According to DFT (r2SCAN), hexagonal Co6ZrGe6 [P6/mmm, no. 191] has a volume of the conventional unit cell (Z = 1) of 168.0 Å³.

At the PET-OMAD-S (machine-learned potential) level, orthorhombic TiSc2N [Immm, no. 71] shows a volume of the conventional unit cell of 131.5 Å³ and a number of formula units Z of 2.

At the DFT (r2SCAN) level, orthorhombic SnIn2Te [Pmn2_1, no. 31] shows a volume of the conventional unit cell of 293.8 Å³ and a number of atoms in the cell of 8.

According to HISS+SOC, orthorhombic SnAgAu [Imm2, no. 44] has a volume of the conventional unit cell (Z = 2) of 126.8 Å³.

According to DFT (r2SCAN), Ti6Sn2P [P-62m] has a volume of the conventional unit cell of 157.2 Å³ and a number of atoms in the cell of 9.

At the DFT (PBE) level, Zr3PtNi2Ga3 [P-62c] shows a volume of the conventional unit cell of 298.4 Å³ and a number of formula units Z of 2.

According to DFT (PBEsol), MoCr3Ge4 [R3] has a volume of the conventional unit cell (hexagonal axes) of 327.6 Å³ and a number of atoms in the cell of 24.

At the DFT (r2SCAN) level, hexagonal Al9Cu2Sr [P6/mmm, no. 191] shows a volume of the conventional unit cell of 217.9 Å³ and a number of formula units Z of 1.

At the r2SCAN+rVV10 level, Pt3Ag2Au4 [P-3m1] shows a volume of the conventional unit cell of 146.9 Å³, a number of atoms in the cell of 9 and a volume per atom of 16.32 Å³.

According to r2SCAN+rVV10, Y2BiO5 [P-1] has a volume of the conventional unit cell (Z = 4) of 464.0 Å³.

According to r2SCAN-L, orthorhombic AlV2 [Cmcm, no. 63] has a volume of the conventional unit cell of 166.2 Å³ and a number of formula units Z of 4.

According to DFT (r2SCAN), hexagonal Sn3Ba [P6_3/mmc, no. 194] has a volume of the conventional unit cell of 258.5 Å³, a number of formula units Z of 2 and a volume per atom of 32.31 Å³.

At the SevenNet-0+D3(BJ) (machine-learned potential) level, tetragonal PbBa3O4 [P4mm, no. 99] shows a volume of the conventional unit cell (8 atoms) of 159.9 Å³.

At the DFT (r2SCAN) level, tetragonal cadmium silicon phosphide [I-42d, no. 122] shows a volume of the conventional unit cell (Z = 4) of 339.0 Å³ and a volume per atom of 21.19 Å³.

According to OFR2, tetragonal AlGa2In [P4/mmm, no. 123] has a volume of the conventional unit cell of 76.61 Å³ and a number of formula units Z of 1.

At the r2SCAN+D4 level, cubic arsenic trioxide [F-43m, no. 216] shows a volume of the conventional unit cell of 926.4 Å³, a number of atoms in the cell of 80 and a volume per atom of 11.58 Å³.